Simulation summary

Nb$_2$Cr$_4$Si$_5$ (space group Ibam) by r²SCAN -> electric field gradient (EFG) V$_{zz}$ at niobium nuclei -2.66 ×10²¹ V/m², η$_Q$(Nb) 0.47, magnitude of C$_Q$(Nb) 20.6 MHz, Nb NQR frequency ν$_{NQR}$ (highest line) 3.37 MHz
YAM (space group P2$_1$/c), vacancy on the Y sublattice, site 4e at 0.41 0.63 0.06 by r2SCAN with HSE06 band edges -> ZPL energy for electron capture by the -2 charge state 4.23 eV, mean phonon energy ħω for electron capture at q = -2 46 meV, vertical emission energy for radiative electron capture by the -2 state 2.96 eV
ScNiPtIn (space group F-43m) by r²SCAN -> PDOS(E$_F$) of scandium 3d orbitals per eV per atom of Sc 0.43, PDOS(E$_F$) of nickel 3d orbitals per eV per atom of Ni 0.60, PDOS(E$_F$) of platinum 5d orbitals per eV per atom of Pt 0.24, PDOS(E$_F$) of indium 5s orbitals per eV per atom of In 0.045, PDOS(E$_F$) of indium 5p orbitals per eV per atom of In 0.32
Ga$_8$P$_7$Sb (space group I-42m), -0.8% biaxial strain in the (001) plane by TPSS -> theoretical E$_g$ (direct) 1.287 eV